First-principles data

At the SOGGA level, GaAlBiSb (space group Cc, No. 9) shows a volume of the conventional unit cell (Z = 4) of 480.6 Å³.

According to DFT (PBEsol), Ta4Fe2NiPtSn4 (space group I-4, No. 82) has a volume of the conventional unit cell of 429.9 Å³ and a number of atoms in the cell of 24.

At the r2SCAN meta-GGA level, BaCaZn2Si2 (space group P-6m2, No. 187) shows a volume of the conventional unit cell of 143.5 Å³, a number of atoms in the cell of 6 and a volume per atom of 23.91 Å³.

At the r2SCAN+rVV10 level, selenium monosulfide (space group Fddd, No. 70) shows a volume of the conventional unit cell of 1135 Å³ and a number of formula units Z of 16.

According to DFT (PBEsol), Fe2MnPdNi4 (space group P4/mmm, No. 123) has a volume of the conventional unit cell of 91.11 Å³ and a number of formula units Z of 1.

According to WC, Ba2LaNbO6 (space group C2/m) has a volume of the conventional unit cell (20 atoms) of 319.1 Å³.

At the r2SCAN meta-GGA level, CoNiZn2 (space group I4/mmm, No. 139) shows a volume of the conventional unit cell (8 atoms) of 95.36 Å³.

According to r2SCAN meta-GGA, ZnC4H4SeS3 (space group P1, No. 1) has a volume of the conventional unit cell of 224.6 Å³, a number of formula units Z of 1 and a volume per atom of 17.28 Å³.

At the EAM (force field) level, Co6PtNi (space group P-6m2, No. 187) shows a volume of the conventional unit cell (8 atoms) of 90.82 Å³.

According to PET-OMat-S (machine-learned potential), Al2NTe (space group R-3m, No. 166) has a volume of the conventional unit cell (hexagonal axes) of 189.0 Å³ and a number of atoms in the cell of 12.

According to SevenNet-l3i5+D3(BJ) (machine-learned potential), MnBi2Te4 (space group R-3m, No. 166) has a volume of the conventional unit cell (hexagonal axes, 21 atoms) of 626.4 Å³.

According to r2SCAN meta-GGA, Sc2InN2 (space group P-3m1, No. 164) has a volume of the conventional unit cell of 89.80 Å³, a number of atoms in the cell of 5 and a volume per atom of 17.96 Å³.

According to HSE06 hybrid DFT, Bi4ZnO9 (space group P2/c) has a volume of the conventional unit cell (Z = 2) of 402.4 Å³.

At the r2SCAN meta-GGA level, KLaSn2O6 (space group C2/m, No. 12) shows a volume of the conventional unit cell of 374.6 Å³ and a number of atoms in the cell of 20.

At the r2SCAN meta-GGA level, potassium calcium bromide (space group Pm-3m, No. 221) shows a volume of the conventional unit cell of 181.2 Å³, a number of atoms in the cell of 5 and a volume per atom of 36.25 Å³.

At the DFT (PBEsol) level, V4Co5 (space group I4/mmm, No. 139) shows a volume of the conventional unit cell (18 atoms) of 200.2 Å³.

According to DFT (PBEsol), VRuCoAg (space group Pmmm, No. 47) (remark: doubtful) has a volume of the conventional unit cell (4 atoms) of 52.36 Å³.

According to r2SCAN meta-GGA, mullite-type Bi2Ga2Al2O9 has a volume of the conventional unit cell of 377.7 Å³ and a number of formula units Z of 2.

At the r2SCAN+rVV10 level, BaPd2Si (space group R-3m, No. 166) shows a volume of the conventional unit cell (hexagonal axes) of 267.4 Å³ and a number of formula units Z of 3.

According to r2SCAN meta-GGA, KLi3TiS4 (space group P-43m, No. 215) has a volume of the conventional unit cell of 227.6 Å³ and a number of formula units Z of 1.

According to PET-OMat-S (machine-learned potential), RuCo2 (space group P-3m1) (remark: not the ground state) has a volume of the conventional unit cell (Z = 1) of 36.27 Å³.

According to MACE-MPA-0 (machine-learned potential), Zr2V3Ir (space group R-3m) has a volume of the conventional unit cell (hexagonal axes) of 299.1 Å³, a number of atoms in the cell of 18 and a volume per atom of 16.62 Å³.

According to DFT (PBEsol), TaNb2N3 (space group P3m1, No. 156) has a volume of the conventional unit cell (Z = 2) of 154.1 Å³ and a volume per atom of 12.84 Å³.

According to DFT (PBEsol), ScInN2 (space group P4/mmm) has a volume of the conventional unit cell of 47.51 Å³ and a number of atoms in the cell of 4.